DFT results

Within r²SCAN+rVV10, monoclinic C10H10N2S6Zn in C2/c is found to have a number of 2p electrons per nitrogen atom in filled states of 3.7, an occupied N 2p band centre relative to the VBM of -5.41 eV, a number of 1s electrons per hydrogen atom in filled states of 0.7, an occupied H 1s band centre relative to the VBM of -6.62 eV, a number of 3d electrons per zinc atom in filled states of 10 and an occupied Zn 3d band centre relative to the VBM of -5.78 eV.
Within r²SCAN+rVV10, C34H26 in P-1 is found to have a number of 2p electrons per carbon atom in filled states of 3.1, an occupied C 2p band centre relative to the VBM of -5.77 eV, a number of 1s electrons per hydrogen atom in filled states of 0.7 and an occupied H 1s band centre relative to the VBM of -6.40 eV.
Sr2Pd6GeSb in C2/m was studied in r2SCAN meta-GGA, where its number of 5s electrons per antimony atom in filled states equals 1.6, its occupied Sb 5s band centre relative to EF equals -10.18 eV, its number of 5p electrons per antimony atom in filled states equals 3.7 and its occupied Sb 5p band centre relative to EF equals -3.40 eV.
monoclinic Ba4Pd in C2/c was studied in r²SCAN+rVV10, where its number of 5p electrons per barium atom in filled states equals 6.0, its occupied Ba 5p band centre relative to EF equals -14.56 eV, its number of 4d electrons per palladium atom in filled states equals 9.7 and its occupied Pd 4d band centre relative to EF equals -3.15 eV.
Within r2SCAN meta-GGA, orthorhombic Sr3In2Al in Pnma is found to have a number of 5s electrons per indium atom in filled states of 1.5, an occupied In 5s band centre relative to EF of -5.14 eV, a number of 5p electrons per indium atom in filled states of 3.0, an occupied In 5p band centre relative to EF of -1.17 eV, a number of 3p electrons per aluminum atom in filled states of 2.6 and an occupied Al 3p band centre relative to EF of -2.01 eV.
Within r2SCAN meta-GGA, hexagonal NdTa7O19 in P-6c2 is found to have a number of 5d electrons per neodymium atom in filled states of 1.1, an occupied Nd 5d band centre relative to the VBM of -2.80 eV, a number of 5d electrons per tantalum atom in filled states of 2.3, an occupied Ta 5d band centre relative to the VBM of -3.77 eV, a number of 2p electrons per oxygen atom in filled states of 4.9 and an occupied O 2p band centre relative to the VBM of -2.39 eV.
Within r2SCAN meta-GGA, La2Ir2Ga in Immm is found to have a number of 4s electrons per gallium atom in filled states of 1.2, an occupied Ga 4s band centre relative to EF of -7.00 eV, a number of 4p electrons per gallium atom in filled states of 2.0 and an occupied Ga 4p band centre relative to EF of -2.99 eV.
Within r²SCAN+U, triclinic W4MoO12 in P1 is found to have a number of 5d electrons per tungsten atom in filled states of 3.2, an occupied W 5d band centre relative to the VBM of -5.30 eV, a number of 4d electrons per molybdenum atom in filled states of 3.8, an occupied Mo 4d band centre relative to the VBM of -4.45 eV, a number of 2p electrons per oxygen atom in filled states of 4.9 and an occupied O 2p band centre relative to the VBM of -4.82 eV.
Within r2SCAN meta-GGA, Tm3Ni6Ga2 in Im-3m is found to have a number of 5d electrons per thulium atom in filled states of 2.2, an occupied Tm 5d band centre relative to EF of -2.55 eV, a number of 3d electrons per nickel atom in filled states of 8.9, an occupied Ni 3d band centre relative to EF of -2.04 eV, a number of 4s electrons per gallium atom in filled states of 1.2 and an occupied Ga 4s band centre relative to EF of -7.42 eV.
Within r2SCAN meta-GGA, tetragonal Sr2Cu4GeAs3 in P-4m2 is found to have a number of 4s electrons per arsenic atom in filled states of 1.7, an occupied As 4s band centre relative to EF of -11.22 eV, a number of 4p electrons per arsenic atom in filled states of 4.3 and an occupied As 4p band centre relative to EF of -3.31 eV.
orthorhombic Ti3Pd2Zn in Pmmm was studied in r2SCAN meta-GGA, where its number of 3d electrons per titanium atom in filled states equals 2.9, its occupied Ti 3d band centre relative to EF equals -1.63 eV, its number of 4d electrons per palladium atom in filled states equals 9.2, its occupied Pd 4d band centre relative to EF equals -3.80 eV, its number of 3d electrons per zinc atom in filled states equals 9.9 and its occupied Zn 3d band centre relative to EF equals -7.27 eV.
Within r2SCAN meta-GGA, Sr2Ag4Zn3In in P-4m2 is found to have a number of 5p electrons per indium atom in filled states of 3.0 and an occupied In 5p band centre relative to EF of -2.39 eV.
Within r²SCAN+rVV10, tetragonal Y2ZnBi4 in P-4m2 is found to have a number of 4d electrons per yttrium atom in filled states of 2.1, a number of 3d electrons per zinc atom in filled states of 10, an occupied Zn 3d band centre relative to EF of -7.93 eV, a number of 6s electrons per bismuth atom in filled states of 1.7, an occupied Bi 6s band centre relative to EF of -11.10 eV and a number of 6p electrons per bismuth atom in filled states of 3.6.
tetragonal Hf4CuSi in P4/mcc was studied in r2SCAN meta-GGA, where its number of 5d electrons per hafnium atom in filled states equals 3.1, its occupied Hf 5d band centre relative to EF equals -1.63 eV, its number of 3d electrons per copper atom in filled states equals 9.6, its occupied Cu 3d band centre relative to EF equals -3.66 eV, its number of 3p electrons per silicon atom in filled states equals 3.0 and its occupied Si 3p band centre relative to EF equals -3.31 eV.
Within r2SCAN meta-GGA, tetragonal Mg2WRh5B2 in P4/mbm is found to have a number of 5d electrons per tungsten atom in filled states of 4.8, an occupied W 5d band centre relative to EF of -3.29 eV, a number of 4d electrons per rhodium atom in filled states of 8.3, an occupied Rh 4d band centre relative to EF of -3.41 eV, a number of 2p electrons per boron atom in filled states of 2.5 and an occupied B 2p band centre relative to EF of -4.93 eV.
Within r2SCAN meta-GGA, ScCr6GaGe5 in Pm is found to have a number of 4p electrons per gallium atom in filled states of 2.1, an occupied Ga 4p band centre relative to EF of -3.54 eV, a number of 4s electrons per germanium atom in filled states of 1.4, an occupied Ge 4s band centre relative to EF of -8.97 eV, a number of 4p electrons per germanium atom in filled states of 2.9 and an occupied Ge 4p band centre relative to EF of -3.42 eV.